DFT results

At the r2SCAN+rVV10 level, ScSI [Pmmn] shows a convex hull distance ΔE_hull of 0.0 meV/atom, an atomization energy per atom of 4.79 eV atom⁻¹, a density ρ of 3.83 g/cm3 and a spin-orbit-corrected formation energy per atom of -1.872 eV atom⁻¹.

At the DFT (r2SCAN) level, KIn3Cr2O14H6 [R-3m] shows a convex hull distance ΔE_hull of 0.0 meV/atom, an atomization energy per atom of 4.28 eV atom⁻¹ and a density ρ of 3.82 g/cm3.

At the r2SCAN+rVV10 level, ordered CsAuSe0.5S0.5 [Amm2] shows a convex hull distance ΔE_hull of 1 meV/atom, an atomization energy per atom of 3.37 eV atom⁻¹, a density ρ of 6.35 g/cm3 and a spin-orbit-corrected formation energy per atom of -0.859 eV atom⁻¹.

At the DFT (r2SCAN) level, KClF6 [R-3] shows a convex hull distance ΔE_hull of 0.0 meV/atom, an atomization energy per atom of 2.20 eV atom⁻¹ and a density ρ of 2.79 g/cm3.

At the DFT (r2SCAN) level, cubic monocalcium silicate perovskite shows a convex hull distance ΔE_hull of 195 meV/atom, an atomization energy per atom of 6.14 eV atom⁻¹ and a density ρ of 4.24 g/cm3. When it is measured, the density is 4.25 g/cm³ (perovskite).

According to r2SCAN+U+rVV10, FeTeCl7 [P1] has a convex hull distance ΔE_hull of 18 meV/atom, a density ρ of 2.83 g/cm3 and a spin-orbit-corrected formation energy per atom of -0.841 eV atom⁻¹.

At the r2SCAN+rVV10 level, C14H11NO4S [P-1] shows a convex hull distance ΔE_hull of 287 meV/atom, an atomization energy per atom of 5.11 eV atom⁻¹ and a density ρ of 1.53 g/cm3.

According to r2SCAN+rVV10, C14H14MnN10 [P-1] has a convex hull distance ΔE_hull of 278 meV/atom, an atomization energy per atom of 4.87 eV atom⁻¹ and a density ρ of 1.65 g/cm3.

According to r2SCAN+rVV10, HgLuRbS3 [Cmcm] has a convex hull distance ΔE_hull of 46 meV/atom, an atomization energy per atom of 4.02 eV atom⁻¹, a density ρ of 5.96 g/cm3 and a spin-orbit-corrected formation energy per atom of -1.461 eV atom⁻¹.

At the r2SCAN+rVV10 level, KNa2BS3 [Pmmn] shows a convex hull distance ΔE_hull of 34 meV/atom, an atomization energy per atom of 3.80 eV atom⁻¹ and a density ρ of 1.91 g/cm3.

At the r2SCAN+U+rVV10 level, MnCeI6 [P-31m] shows a convex hull distance ΔE_hull of 61 meV/atom, a density ρ of 4.86 g/cm3 and a spin-orbit-corrected formation energy per atom of -1.084 eV atom⁻¹.

At the r2SCAN+rVV10 level, InTe (indium(II) telluride) [C2/m] shows a convex hull distance ΔE_hull of 31 meV/atom, an atomization energy per atom of 2.98 eV atom⁻¹, a density ρ of 6.25 g/cm3 and a spin-orbit-corrected formation energy per atom of -0.404 eV atom⁻¹. In the lab, InTe (I4/mcm) shows a formation enthalpy of -0.373 eV/atom (298 K). In the lab, InTe (tetragonal, I4/mcm) shows a density of 6.29 g/cm³.

According to DFT (r2SCAN), BaLaF5 [P4/mmm] has a convex hull distance ΔE_hull of 29 meV/atom, an atomization energy per atom of 5.83 eV atom⁻¹ and a density ρ of 5.66 g/cm3.

At the r2SCAN+rVV10 level, La2SrSe4 [Fd-3m] shows a convex hull distance ΔE_hull of 153 meV/atom, an atomization energy per atom of 5.26 eV atom⁻¹ and a density ρ of 4.53 g/cm3.

According to r2SCAN+rVV10, C28H34CuN4O6 [P-1] has a convex hull distance ΔE_hull of 166 meV/atom, an atomization energy per atom of 4.82 eV atom⁻¹ and a density ρ of 1.46 g/cm3.

According to r2SCAN+rVV10, AcNaCs2I6 [Fm-3m] has a convex hull distance ΔE_hull of 69 meV/atom, an atomization energy per atom of 3.23 eV atom⁻¹, a density ρ of 4.31 g/cm3 and a spin-orbit-corrected formation energy per atom of -1.694 eV atom⁻¹.

At the DFT (r2SCAN) level, AgYF4 [Cmmm] shows a convex hull distance ΔE_hull of 161 meV/atom, an atomization energy per atom of 4.98 eV atom⁻¹ and a density ρ of 4.39 g/cm3.

According to DFT (r2SCAN), half-Heusler RhScTe has a convex hull distance ΔE_hull of 0.0 meV/atom, an atomization energy per atom of 5.11 eV atom⁻¹, a density ρ of 7.40 g/cm3 and a spin-orbit-corrected formation energy per atom of -1.188 eV atom⁻¹.

According to r2SCAN+rVV10, ordered Rb0.75K0.25Br [Pm-3m] has a convex hull distance ΔE_hull of 9 meV/atom, an atomization energy per atom of 3.14 eV atom⁻¹ and a density ρ of 3.28 g/cm3.

At the r2SCAN+rVV10 level, InTl2Na3I6 [C2/m] shows a convex hull distance ΔE_hull of 27 meV/atom, an atomization energy per atom of 2.66 eV atom⁻¹, a density ρ of 5.04 g/cm3 and a spin-orbit-corrected formation energy per atom of -0.999 eV atom⁻¹.

At the r2SCAN+U level, InMnF6 [P-1] shows a convex hull distance ΔE_hull of 20 meV/atom and a density ρ of 4.38 g/cm3.

According to r2SCAN+U, TaGd2CeO7 [Cmcm] has a convex hull distance ΔE_hull of 0.0 meV/atom and a density ρ of 8.06 g/cm3.

At the r2SCAN+rVV10 level, GaK2I3 [Immm] shows a convex hull distance ΔE_hull of 76 meV/atom, an atomization energy per atom of 2.74 eV atom⁻¹, a density ρ of 3.63 g/cm3 and a spin-orbit-corrected formation energy per atom of -1.189 eV atom⁻¹.

According to DFT (r2SCAN), ScCa2SbO6 [C2/m] has a convex hull distance ΔE_hull of 23 meV/atom, an atomization energy per atom of 5.72 eV atom⁻¹, a density ρ of 4.64 g/cm3 and a spin-orbit-corrected formation energy per atom of -2.939 eV atom⁻¹.